In4AuPdSr2 in Amm2 by r2SCAN -> ε″ (interband, 0.5 eV) 43, ε″ (interband, 0.75 eV) 41, ε″ (interband, 1 eV) 33, ε″ (interband, 1.25 eV) 27, ε″ (interband, 1.5 eV) 21, ε″ (interband, 2 eV) 17
dilithium oxide in Pnma by r2SCAN -> rms atomic displacement of lithium per Cartesian direction at 298 K 0.112 Å, rms atomic displacement of oxygen per Cartesian direction at 298 K 0.083 Å
CoRuO3 in R-3 by PBEsol -> formation energy from the elements -1.00 eV/atom
SnSrOTe in Pbcm by r2SCAN+rVV10 -> electron effective mass along the c axis 0.27 m0, me* along b 0.81 m0, electron effective mass along the a axis 1.0 m0
EuN3O9 in P21/c by r2SCAN+rVV10 shifted to the HSE06 gap -> index of refraction along b at a wavelength of 589 nm 1.71, refractive index at 589 nm at 38° to the c axis 1.75, refractive index at 589 nm for light polarized at 41° to a 1.91
GaZn2Ag2 in P4/mbm by r2SCAN -> ε1 at 633 nm -31, imaginary dielectric function ε2(633 nm) 19
junction between Zn0.75Mg0.25Se0.1875Te0.8125 and In0.0625Ga0.9375P0.1875Sb0.8125 on a (110) InAs substrate by HSE06+SOC (remark: this method failed a lab check: barrier for electrons) -> CBO (In0.0625Ga0.9375P0.1875Sb0.8125 relative to Zn0.75Mg0.25Se0.1875Te0.8125) -0.604 eV
Ag2BaSe2 in P-3m1 by HSE06+SOC -> Sa (undoped, 900 K) -538 μV K⁻¹, intrinsic Seebeck coefficient along the c axis at 900 K -544 μV K⁻¹
V6O11 in P-1 by r2SCAN+U -> magnetic moment per atom 0.47 μB per atom
Nb2Rh2In in I4/mmm by HSE06 (remark: doubtful: it relaxed to a cell whose proportions differ from the given one's by over 8%) -> calculated electronic band gap 0.00 eV
junction between β-Al0.5In0.25Ga1.25O3 and β-(Al0.125Ga0.875)2O3 on a (001) β-Ga2O3 substrate by a dielectric-dependent hybrid+SOC (remark: this method failed a lab check: barrier for holes) -> VBO (β-Al0.5In0.25Ga1.25O3 relative to β-(Al0.125Ga0.875)2O3) 0.076 eV
Y4Mg3Mn2 in P2/m by r2SCAN -> 46 component of the elastic stiffness tensor in Voigt notation 1.1 GPa
platinum(IV) selenide in R-3m by r2SCAN+SOC (remark: The undoped crystal's own electrons and holes change the coefficient by 10 μV/K or more up to 10¹⁹ per cm³ at 300 K, up to 10²⁰ at 600 K and up to 10²⁰ at 900 K, and the second set's often at heavier doping and lower temperature too. Those values, of which some even have their sign reversed, hang on the gap, and on giving electrons and holes the same relaxation time. r2SCAN usually makes a gap too narrow. HSE06 gives these bands a gap of 0.46 eV) -> intrinsic electrical conductivity in the a direction divided by the relaxation time at 300 K 0.098 ×10¹⁸ per Ω m s, intrinsic electrical conductivity in the a direction divided by the relaxation time at 600 K 2.0 ×10¹⁸ per Ω m s, intrinsic electrical conductivity in the a direction divided by the relaxation time at 900 K 6.8 ×10¹⁸ per Ω m s, intrinsic electrical conductivity in the c direction divided by the relaxation time at 300 K 0.16 ×10¹⁸ per Ω m s, intrinsic electrical conductivity in the c direction divided by the relaxation time at 600 K 2.5 ×10¹⁸ per Ω m s, intrinsic electrical conductivity in the c direction divided by the relaxation time at 900 K 7.4 ×10¹⁸ per Ω m s
C30H40FeN2S6 in P-1 by r2SCAN+rVV10 -> V/N 9.8 Å³ per atom
Np2PuO6 in Immm by r2SCAN -> shortest Np–O distance 2.33 Å, shortest Pu–O distance 2.34 Å
La2CaO2 in I4/mmm by r2SCAN+rVV10 -> V/N 30.0 Å³ per atom
Np2O2BrCl in P4mm, 237Np Mössbauer spectroscopy by r2SCAN -> ⟨δ⟩ relative to NpAl2 29 mm/s
LiRbTeO4 in I-4 by r2SCAN -> formation energy relative to the convex hull 39 meV/atom, cohesive energy 3.84 eV/atom, ρ_calc 3.64 g cm⁻³, heat of formation with spin-orbit effects included -1.550 eV/atom
V2Cs4O7 in C2/m by r2SCAN -> electric field gradient Vzz at V 3.58 ×10²¹ V/m², V-site field-gradient asymmetry parameter 0.31, magnitude of CQ(V) 4.50 MHz, highest V NQR frequency 0.954 MHz
Ga2Ag4Mg in I4/mmm by r2SCAN -> ε″ (interband, 3 eV) 4.8, ε″ (interband, 5 eV) 3.1
AuCuO2 in I4122 by r2SCAN -> Bader partial charge averaged over Cu sites 1.01 e, Bader partial charge averaged over Au sites 0.88 e, Bader partial charge averaged over O sites -0.94 e
In3SrCs3I8 in R-3m by r2SCAN+rVV10 -> V/N 50.7 Å³ per atom
AgSeO4 in C2/c by r2SCAN -> maximum magnetic moment on an individual atom 0.49 Bohr magnetons, μ0M 0.13 T, energy of the lowest non-ferromagnetic order relative to the ferromagnetic state 4 meV per magnetic atom
silver indium tungsten oxide in P2/c, oxygen monovacancy, 4g site at (0.15, 0.13, 0.62), under growth conditions most favorable to the defect by r2SCAN with HSE06 band edges -> formation energy with the Fermi level at midgap 2.88 eV
TiPdRhGa in I-4m2 by r2SCAN -> ρ_calc 9.442 g cm⁻³, mean nearest-neighbor separation 2.692 Å, lattice parameter a 3.984 Å, c lattice constant 7.245 Å, average nearest-neighbor distance at the 12-coordinate Pd site 2.734 Å
NiY2Ge4 in Amm2, nonmagnetic calculation by r2SCAN -> V/N 19.3 Å³ per atom
zinc blende boron nitride, Ag_i diffusion, q=0, unpaired electrons: 1 by HSE06 (remark: this method missed its lab check) -> energy barrier for migration in three dimensions 2.79 eV
U2YBa3O9 in Cm by r2SCAN+U shifted to the HSE06 gap -> calculated onset–gap separation (E_onset − E_gap) 0.01 eV, E_onset (direct absorption, α = 10/μm) 5.37 eV, absorption coefficient at 589 nm from direct transitions 0.00 per μm, ideal solar cell efficiency η (thickness L = 0.5 μm, direct absorption) 16.2 %
SbAsTe3 in Pnma by r2SCAN+D3(BJ) -> CBM effective mass 0.16 m0
AlInZnSe4 in I-4, hole carriers by r2SCAN+SOC -> S at carrier concentration 1e+18 cm⁻³ and T = 300 K 474 μV K⁻¹, S at carrier concentration 1e+19 cm⁻³ and T = 300 K 291 μV K⁻¹, S at carrier concentration 1e+20 cm⁻³ and T = 300 K 169 μV K⁻¹, S at carrier concentration 1e+21 cm⁻³ and T = 300 K 85 μV K⁻¹
HfTiMoPd in P4mm by PET-OMat-S (machine-learned potential) -> V/N 17.1 Å³ per atom
PdCu5 in C2/m by r2SCAN -> Pd 4d PDOS per atom integrated over occupied states 9.5, occupied Pd 4d band centre relative to EF -3.15 eV, Cu 3d PDOS per atom integrated over occupied states 9.8, occupied Cu 3d band centre relative to EF -2.77 eV